Experimentally, AgCl (rock salt, Fm-3m) at ambient pressure has a bulk modulus of 44.03 GPa (single crystal, 300 K, adiabatic, ultrasonic pulse). At the GGA-PBEsol level, rock-salt silver monochloride [Fm-3m] (at p = 2 GPa) shows a bulk modulus of 67 GPa.
As measured, Rh (Fm-3m) has a bulk modulus of 270 GPa (fcc, 293 K, adiabatic). According to GGA-PBEsol, elemental rhodium has a bulk modulus of 297 GPa.